Computed values

We ran r²SCAN on a (110)-oriented Ta₂Mo surface (space group I4/mmm) and found that its work function is 4.72 eV.